Calculated properties

Formula	Space group	Method	Permittivity at 633 nm (ε1)	Permittivity at 633 nm (ε2)
orthorhombic Ni10SrP6	Pnma	r²SCAN	-4.5	18